Simulation summary

formula  symmetry  theory  result
Br2 Cl4 Rb2 Sn1  I4/mmm  r²SCAN+rVV10  energy above hull 5 meV/atom; cohesive energy 3.17 eV/atom; density 3.68 g/cm³; formation energy with spin-orbit coupling -1.681 eV/atom
C4 Cu1 N4 Ni1  Cmcm  r²SCAN+rVV10  energy above hull 406 meV/atom; cohesive energy 5.52 eV/atom; density 2.60 g/cm³
Br6 Ca1 Na1 Pu1  P-31c  r²SCAN+rVV10  energy above hull 21 meV/atom; cohesive energy 3.78 eV/atom; density 4.44 g/cm³; formation energy with spin-orbit coupling -1.991 eV/atom
Ag1 Cl3 Cs2  Pnma  r²SCAN+rVV10  energy above hull 6 meV/atom; cohesive energy 3.23 eV/atom; density 3.94 g/cm³